{"formula": "Mg-Ag-Cu compound MgAgCu2", "sg": "I4/mmm", "xc": "LDA", "cell volume V (Z = 2) [Å³]": 109.6, "volume per atom [Å³]": 13.70}
{"formula": "Mo-Ag compound MoAg", "sg": "R-3m", "xc": "r2SCAN", "conventional cell volume (hexagonal axes) [Å³]": 97.46, "number of atoms in the cell": 6}
{"formula": "GdNi2B2C", "sg": "I4/mmm", "xc": "r2SCAN", "volume of the unit cell [Å³]": 130.5, "number of atoms in the cell": 12, "volume per atom [Å³]": 10.88}
{"formula": "HgZn7S6Te2", "sg": "P3m1", "xc": "Stillinger-Weber (force field)", "unit-cell volume [Å³]": 364.3, "number of formula units Z": 1}